First-principles data

Calculations on orthorhombic Cd₃MgSe₂Te₂ (Cmm2) with MACE-MPA-0+D3(BJ) (machine-learned potential) yield a unit cell volume of 499.6 Å³ and a number of formula units Z of 2.
Calculations on tetragonal O₅RuW (I4mm) with PET-OMat-S (machine-learned potential) yield a unit cell volume (Z = 2) of 244.9 Å³ and a volume per atom of 17.49 Å³.
With HSE12s, we obtain for GaAlN2 (R3m) a unit cell volume (hexagonal axes) of 258.3 Å³ and a number of formula units Z of 6.
Calculations on orthorhombic IrPt (Pmmn) with DFT-PBEsol yield a conventional cell volume (Z = 2) of 58.15 Å³.